First-principles data

* cubic Ni<sub>3</sub>SrP<sub>3</sub> (space group Pm-3n, #223): r²SCAN energy of formation -0.68 eV/atom
* orthorhombic Ni<sub>5</sub>Fe<sub>2</sub>Co (space group Cmmm, #65): OFR2 net moment 1.31 μB/atom
* monoclinic SnCrMgCl<sub>6</sub> (space group Cc, #9): r2SCAN+U+rVV10 net moment 0.44 μB/atom
* tetragonal Ag<sub>2</sub>Pd<sub>9</sub>Sc (space group P4/mmm, #123): r²SCAN interband ε2 (3 eV) 11, interband ε2 (5 eV) 5.7
* rhombohedral TiP<sub>2</sub>S<sub>6</sub> (space group R3, #146): r2SCAN+D3(BJ) hole mass (harmonic mean over directions) 1.216 m_e
* ThSiO4 (space group P21/c): r²SCAN energy above hull 13 meV/atom, cohesive energy 7.28 eV/atom, density 7.21 g/cm³, formation energy with spin-orbit coupling -3.614 eV/atom; vs experiment: density 7.2 g/cm³ (β, monazite type (huttonite), synthetic, from α-ThSiO4 at 1400 C), formation enthalpy -2110.8 kJ/mol (huttonite, 298.15 K)
* tetragonal Zn<sub>4</sub>IrHf<sub>5</sub> (space group P4/mmm, #123): r²SCAN states at the Fermi level per eV per atom of its element (Hf 5d) 0.44, states at the Fermi level per eV per atom of its element (Ir 5d) 0.54, states at the Fermi level per eV per atom of its element (Zn 3d) 0.008
* orthorhombic Sn<sub>2</sub>La<sub>6</sub>Si (space group Amm2, #38), (011) facet, top layer La, then La and Si and, on the other side, top layer La, then Sn: r²SCAN mean surface energy 0.89 J/m², mean tensile surface stress averaged over directions 0.4 N/m
* tetragonal GaCuCa<sub>4</sub> (space group I422, #97): r²SCAN resistivity times mean free path along worst axis 20.4 ×10⁻¹⁶ Ω m²
* La2ScTaO7 (space group Imma), free carriers (electrons): HSE06 with spin–orbit coupling highest power factor over relaxation time (300 K) 11 ×10¹⁰ W/(m K² s), highest power factor over relaxation time (600 K) 19 ×10¹⁰ W/(m K² s), highest power factor over relaxation time (900 K) 22 ×10¹⁰ W/(m K² s)
* trigonal SnB<sub>2</sub>O<sub>3</sub>F<sub>2</sub> (space group P31m, #157), O<sub>i</sub>: r2SCAN+rVV10 with HSE06 band edges (remark: further charges may be stable) emission width at 300 K (hole capture at charge -1) 0.85 eV
* PtSi (101)/CaAgAs (10-10) interface: r2SCAN+rVV10 (remark: this method failed a lab check: work of separation) work of separation 2.05 J/m²
* Nb12Sn3Te (space group Pmmm): r²SCAN colour CIELAB (L*) 80, colour CIELAB (a*) 0.00, colour CIELAB (b*) 1, colour CIELAB (C*) 1
* weberite-type TaLa<sub>3</sub>O<sub>7</sub>, (101) facet: r²SCAN surface energy 0.88 J/m2
* SrTe (100) on PtS (001): r2SCAN+rVV10 with HSE06 band edges valence offset (film less substrate) 0.506 eV, conduction offset (film less substrate) 1.14 eV
* cubic Rh<sub>2</sub>ZnSe<sub>4</sub> (space group Fd-3m, #227), Zn<sub>i</sub>, in the growth that favours it most: r2SCAN with HSE06 band edges (remark: further charges may be stable) formation energy with Fermi level at valence band top (charge +2) 0.97 eV, formation energy with Fermi level at valence band top (charge +1) 1.64 eV, formation energy with Fermi level at valence band top (charge 0) 2.32 eV
* monoclinic Mn<sub>3</sub>Ca<sub>8</sub>N<sub>8</sub> (space group C2/m, #12): r²SCAN (remark: metallic, and in good metals electrons carry most of the heat) bulk over shear modulus 1.71, longitudinal sound speed 6.59 km/s, transverse sound speed 3.78 km/s, mean sound speed 4.19 km/s, Debye temperature 495 K, minimum lattice thermal conductivity 1.2 W/(m K)
* Fe2Co3MnNi2 (space group Cmmm): HSE (remark: not the ground state) net moment 2.01 μB/atom
* SrMgSi (space group Pnma), at 600 K: r²SCAN lattice thermal conductivity within one 100 nm grain (a) 1.4 W/(m K), lattice thermal conductivity within one 100 nm grain (b) 1.7 W/(m K), lattice thermal conductivity within one 100 nm grain (c) 1.2 W/(m K)
* orthorhombic Na<sub>2</sub>H<sub>2</sub>P<sub>2</sub>O<sub>7</sub> (space group Fddd, #70): HSE calculated band gap 7.20 eV
* Ca3MgTe4 (space group Pm-3m): LDA (remark: doubtful: it includes the strain energy of another functional's geometry) energy of mixing from CaTe and MgTe in the Fm-3m structure 27.03 meV/atom
* orthorhombic Pd<sub>3</sub>NiSb<sub>2</sub> (space group Ibam, #72): r²SCAN mean Bader charge (Ni) 0.01 e, mean Bader charge (Pd) -0.28 e, mean Bader charge (Sb) 0.41 e
* MgAg2Sn (space group P4/mmm): r²SCAN electrons per atom (filled shells, Ag 4d) 9.8, band centre from the Fermi level (filled shells, Ag 4d) -5.40 eV, electrons per atom (filled shells, Sn 5s) 1.7, band centre from the Fermi level (filled shells, Sn 5s) -7.14 eV, electrons per atom (filled shells, Sn 5p) 3.2, band centre from the Fermi level (filled shells, Sn 5p) -3.26 eV
* monoclinic EuKPSe<sub>4</sub> (space group P2<sub>1</sub>/m, #11): r2SCAN+rVV10 largest spin moment within a sphere 6.83 μB